First-principles data

According to MACE-MPA-0 (machine-learned potential), spinel CoNi2O4 in Fd-3m has a volume of the unit cell (Z = 8) of 574.0 Å³.
According to AM05, NaBeAs in P63/mmc has a volume of the unit cell (Z = 2) of 112.5 Å³ and a volume per atom of 18.76 Å³.
According to SevenNet-l3i5 (machine-learned potential), Ti3Al (trititanium aluminide) in P63/mmc has a volume of the unit cell of 133.4 Å³ and a number of atoms in the cell of 8.
According to DFT-r2SCAN, RuOsAl2Si in I4mm has a volume of the unit cell (10 atoms) of 132.4 Å³.